Simulation summary

PET-MAD-S 1.6 (machine-learned potential) run on Sn3In in I4/mmm, #139 (remark: doubtful: it relaxed to a cell whose proportions differ from the given one's by over 8%) finished: conventional cell volume = 213.7 Å³, number of formula units Z = 2, volume per atom = 26.72 Å³
HSE06 hybrid DFT run on GeO2 in P-6m2, #187 finished: conventional cell volume = 32.70 Å³, number of atoms in the cell = 3
r2SCAN meta-GGA run on CeZrC2 in R-3m finished: conventional cell volume (hexagonal axes, Z = 3) = 182.0 Å³, volume per atom = 15.17 Å³
r2SCAN+rVV10 run on C40 NbSi2 finished: conventional cell volume (Z = 3) = 130.4 Å³
PET-OMat-S (machine-learned potential) run on Nb3Se4 in P63/m finished: conventional cell volume = 313.0 Å³, number of atoms in the cell = 14, volume per atom = 22.36 Å³
r2SCAN+rVV10 run on ζ-V2O5 in C2/m finished: conventional cell volume = 512.0 Å³, number of formula units Z = 6, volume per atom = 12.19 Å³
AM05 run on SnZrPb2O6 in Fm-3m, #225 finished: conventional cell volume (Z = 4) = 553.2 Å³
DFT (PBE) run on NbLaO4 in Cmmm, #65 finished: conventional cell volume (12 atoms) = 179.6 Å³
PET-OMat-S (machine-learned potential) run on SnGe8Si in Cm finished: conventional cell volume = 492.8 Å³, number of atoms in the cell = 20, volume per atom = 24.64 Å³
r2SCAN meta-GGA run on double perovskite ReZnBa2O6 finished: conventional cell volume = 531.6 Å³, number of atoms in the cell = 40
r2SCAN meta-GGA run on Rb5SbO5 in C2/c, #15 finished: conventional cell volume (44 atoms) = 929.7 Å³, volume per atom = 21.13 Å³
PET-OMAD-S (machine-learned potential) run on AuYBaTe3 in P21/m, #11 finished: conventional cell volume (Z = 2) = 382.4 Å³, volume per atom = 31.87 Å³